Simulation summary

Task: estimate the r²SCAN result for YAgF4 [I41md, tetragonal].
Answer: Bader volume averaged over Ag sites 21.7 Å^3, Bader volume averaged over Y sites 12.7 Å^3 and Bader volume averaged over F sites 16.9 Å^3

Q: What does r²SCAN give for Mg6Pd5As [Immm, orthorhombic]?
A: The modulus of elasticity in shear is 31.9 GPa, the modulus of elasticity is 86.0 GPa, the negative ratio of transverse to axial strain is 0.35, the volumetric mass density is 6.44 g cm⁻³, the bulk modulus is 95.2 GPa and the universal anisotropy factor AU is 3.2.

Q: What does r2SCAN+rVV10 shifted to the HSE06 gap give for Ca(SH)I [P63mc]?
A: The refractive index n (λ → ∞) is 1.90, the ion-clamped dielectric constant is 3.60, the 589 nm refractive index is 1.95, the Δn (long-wavelength limit) is 0.005, the birefringence value (Δn) at λ = 589 nm is 0.010 and the Abbe number Vd is 26.

Q: What does r²SCAN give for the (101) surface of BaAg2O2 [I41/amd] (ending in half a plane of Ag over BaO)?
A: The energy of occupied surface states above the valence band maximum is 0.31 eV, the bulk CBM minus lowest unoccupied surface-state energy is 0.37 eV and the direction-averaged surface stress (tensile positive) is 0.4 N/m.